First-principles data

formula & symmetry & system & functional & result \\
\hline
CoRh$_3$As$_4$ & No. 6 & - & r2SCAN & average QTAIM charge of Co 0.30 e; average QTAIM charge of Rh -0.11 e; average QTAIM charge of As 0.01 e \\
HgCd$_2$Te$_3$ & No. 9 & - & perturbation theory (r²SCAN) & high-frequency dielectric constant used as input to AMSET 9.2 \\
NiSb$_2$ on a c-BN (001) substrate & - & - & r2SCAN & interfacial energy γ 5.05 J/m² \\
K$_2$CuTaSe$_4$ & No. 70 & at 300 K & r²SCAN+rVV10 & κ$_L$ ∥ a (within one 100 nm grain) 0.98 W/mK; lattice thermal conductivity along the b axis within a single 100 nm grain 0.41 W/mK; intragrain lattice thermal conductivity along c for a grain size of 100 nm 0.28 W/mK \\